Computed values

r²SCAN predicts that scheelite-type NaTcO4 (I41/a) has a calculated smallest valence-to-conduction band separation at the same k-point of 3.18 eV.
HSE gives scheelite-type CsRuO4 a calculated smallest valence-to-conduction band separation at the same k-point of 1.64 eV.
HSE gives GeSi2O6 (C2) a calculated smallest valence-to-conduction band separation at the same k-point of 6.99 eV, a density of 3.11 g/cm3 and a formation energy with respect to competing phases of 18 meV/atom.
HSE gives Sr2OTe (P4/nmm) a calculated smallest valence-to-conduction band separation at the same k-point of 2.84 eV.
GW (G₀W₀@HSE06) gives Ba2PdO3 (Immm) a calculated smallest valence-to-conduction band separation at the same k-point of 2.89 eV, a quasiparticle weight at the valence band maximum of 0.77, a Z_CBM of 0.79, a calculated band gap including spin-orbit coupling of 2.42 eV and a calculated smallest direct gap including spin–orbit coupling (SOC) of 2.88 eV.
HSE predicts that Na3La3PaS8 (R-3m) has a calculated smallest valence-to-conduction band separation at the same k-point of 1.68 eV.
r2SCAN+rVV10 gives NaSrTbCl6 (P-31c) (remark: 4f levels left out) a calculated smallest valence-to-conduction band separation at the same k-point of 5.75 eV.
HSE predicts that In2GeSe (I-42d) has a calculated smallest valence-to-conduction band separation at the same k-point of 0.42 eV and a calculated band gap including spin-orbit coupling of 0.32 eV.
HSE gives Pb2HfTiO6 (Pc) a calculated smallest valence-to-conduction band separation at the same k-point of 3.84 eV and a calculated band gap including spin-orbit coupling of 3.59 eV.
HSE predicts that KCa2TcN4 (Pmn21) has a calculated smallest valence-to-conduction band separation at the same k-point of 3.49 eV and a calculated band gap including spin-orbit coupling of 3.34 eV.
HSE gives Cs3Cd2GeBr9 (P-3m1) a calculated smallest valence-to-conduction band separation at the same k-point of 2.84 eV and a calculated band gap including spin-orbit coupling of 1.65 eV.
HSE predicts that Zn2TeSe (P-4m2) has a calculated smallest valence-to-conduction band separation at the same k-point of 1.99 eV, a calculated band gap including spin-orbit coupling of 1.73 eV and a calculated smallest direct gap including spin–orbit coupling (SOC) of 1.73 eV. In experiments on ZnSe0.5Te0.5 (alloy, F-43m), the band gap is 2.12 eV and the band gap is 2.3 eV.
HSE predicts that Ge5S6 (F-43m) has a calculated smallest valence-to-conduction band separation at the same k-point of 2.48 eV, a calculated band gap including spin-orbit coupling of 2.45 eV, a density of 3.06 g/cm3 and a formation energy with respect to competing phases of 28 meV/atom.
HSE predicts that AlNS2Cl6 (P21/m) has a calculated smallest valence-to-conduction band separation at the same k-point of 2.83 eV and a calculated band gap including spin-orbit coupling of 2.82 eV.
r²SCAN predicts that CsNaCeF6 (P-31c) has a calculated smallest valence-to-conduction band separation at the same k-point of 3.53 eV.
HSE gives Y2BiSbO8 (Cmmm) a calculated smallest valence-to-conduction band separation at the same k-point of 1.94 eV, a calculated band gap including spin-orbit coupling of 1.98 eV and a calculated smallest direct gap including spin–orbit coupling (SOC) of 1.98 eV.
HSE predicts that Cs2Pd(N3)4 (cesium tetraazidopalladate(II)) (P2_1/c) has a calculated smallest valence-to-conduction band separation at the same k-point of 3.03 eV and a calculated band gap including spin-orbit coupling of 2.99 eV.
HSE gives KNa3Cu2As2 (Pm) a calculated smallest valence-to-conduction band separation at the same k-point of 1.72 eV and a calculated band gap including spin-orbit coupling of 1.20 eV.
HSE predicts that A-type praseodymium(III) oxide (P-3m1) (remark: 4f levels left out) has a calculated smallest valence-to-conduction band separation at the same k-point of 5.54 eV.
HSE predicts that avicennite (thallium(III) oxide) has a calculated smallest valence-to-conduction band separation at the same k-point of 0.22 eV, a calculated band gap including spin-orbit coupling of 0.22 eV and a calculated smallest direct gap including spin–orbit coupling (SOC) of 0.22 eV. In experiments on it, the band gap is 1.6 eV (avicennite) and the band gap is 1.4 eV (degenerate n-type).
HSE gives Na4AlSbO6 (C2) a calculated smallest valence-to-conduction band separation at the same k-point of 5.18 eV, a calculated band gap including spin-orbit coupling of 5.08 eV and a calculated smallest direct gap including spin–orbit coupling (SOC) of 5.17 eV.
HSE gives RbInOSe (Pmc2_1) a calculated smallest valence-to-conduction band separation at the same k-point of 2.75 eV and a calculated band gap including spin-orbit coupling of 2.54 eV.
HISS predicts that LiCu3TiS4 (P-43m) (on the r2SCAN structure) has a calculated smallest valence-to-conduction band separation at the same k-point of 3.37 eV.
HSE predicts that Ba2TiSe4 (P21/m) has a calculated smallest valence-to-conduction band separation at the same k-point of 2.73 eV and a calculated band gap including spin-orbit coupling of 2.68 eV.